Simulation summary

We ran DFT-r2SCAN on orthorhombic Li2Mg3F8 (Cmce, #64) and found that its formation energy is -3.58 eV per atom.
We ran r2SCAN+rVV10 on C19H10ClNO4 (Cc) and found that its formation energy is -0.17 eV per atom.